When BaAgBiS3 (#11) is calculated with r2SCAN+rVV10, the bulk over shear modulus is 1.98, the longitudinal sound speed is 3.72 km/s, the transverse sound speed is 2.04 km/s, the mean sound speed is 2.28 km/s, the Debye temperature is 229 K and the minimum lattice thermal conductivity is 0.50 W/(m K).
When Mg3Rh2 (I4/mmm) is calculated with r²SCAN (remark: metallic, and in good metals electrons carry most of the heat), the bulk over shear modulus is 1.80, the longitudinal sound speed is 5.12 km/s, the transverse sound speed is 2.89 km/s, the mean sound speed is 3.21 km/s, the Debye temperature is 380 K and the minimum lattice thermal conductivity is 0.96 W/(m K).
When CaYZnAl (#216) is calculated with r²SCAN (remark: metallic, and in good metals electrons carry most of the heat), the bulk over shear modulus is 1.44, the longitudinal sound speed is 5.10 km/s, the transverse sound speed is 3.06 km/s, the mean sound speed is 3.38 km/s, the Debye temperature is 349 K and the minimum lattice thermal conductivity is 0.75 W/(m K).
When Y12Ni5In (#71) is calculated with r²SCAN (remark: metallic, and in good metals electrons carry most of the heat), the bulk over shear modulus is 2.19, the longitudinal sound speed is 4.14 km/s, the transverse sound speed is 2.21 km/s, the mean sound speed is 2.46 km/s, the Debye temperature is 251 K and the minimum lattice thermal conductivity is 0.56 W/(m K).
When CaMg2Zn2Ga2 (#166) is calculated with r²SCAN (remark: metallic, and in good metals electrons carry most of the heat), the bulk over shear modulus is 1.22, the longitudinal sound speed is 5.16 km/s, the transverse sound speed is 3.23 km/s, the mean sound speed is 3.56 km/s, the Debye temperature is 390 K and the minimum lattice thermal conductivity is 0.88 W/(m K).
When Y3Rh9Sn3Si2 (P-62m) is calculated with r²SCAN (remark: metallic, and in good metals electrons carry most of the heat), the bulk over shear modulus is 2.14, the longitudinal sound speed is 5.40 km/s, the transverse sound speed is 2.90 km/s, the mean sound speed is 3.23 km/s, the Debye temperature is 375 K and the minimum lattice thermal conductivity is 0.95 W/(m K).
When Mg3RhSn2 (#71) is calculated with r²SCAN (remark: metallic, and in good metals electrons carry most of the heat), the bulk over shear modulus is 3.34, the longitudinal sound speed is 4.13 km/s, the transverse sound speed is 1.91 km/s, the mean sound speed is 2.15 km/s, the Debye temperature is 233 K and the minimum lattice thermal conductivity is 0.59 W/(m K).
When Y3NiAlS7 (#173) is calculated with r²SCAN, the bulk over shear modulus is 1.76, the longitudinal sound speed is 5.50 km/s, the transverse sound speed is 3.13 km/s, the mean sound speed is 3.48 km/s, the Debye temperature is 379 K and the minimum lattice thermal conductivity is 0.88 W/(m K).
When PrFe4B4 (P42/n) is calculated with r²SCAN (remark: metallic, and in good metals electrons carry most of the heat), the bulk over shear modulus is 1.42, the longitudinal sound speed is 6.65 km/s, the transverse sound speed is 4.01 km/s, the mean sound speed is 4.43 km/s, the Debye temperature is 594 K and the minimum lattice thermal conductivity is 1.7 W/(m K).
When Y3RhPt2GaSn2 (Amm2) is calculated with r²SCAN (remark: metallic, and in good metals electrons carry most of the heat), the bulk over shear modulus is 2.43, the longitudinal sound speed is 4.37 km/s, the transverse sound speed is 2.26 km/s, the mean sound speed is 2.53 km/s, the Debye temperature is 274 K and the minimum lattice thermal conductivity is 0.66 W/(m K).
We ran r²SCAN on MgGa2HfO6 (#146) and found that its bulk over shear modulus is 2.28, its longitudinal sound speed is 6.56 km/s, its transverse sound speed is 3.45 km/s, its mean sound speed is 3.86 km/s, its Debye temperature is 525 K and its minimum lattice thermal conductivity is 1.6 W/(m K).
When Sr2NiTaO6 (#225) is calculated with r2SCAN+U (remark: metallic, and in good metals electrons carry most of the heat), the bulk over shear modulus is 2.33, the longitudinal sound speed is 5.99 km/s, the transverse sound speed is 3.13 km/s, the mean sound speed is 3.50 km/s, the Debye temperature is 454 K and the minimum lattice thermal conductivity is 1.3 W/(m K).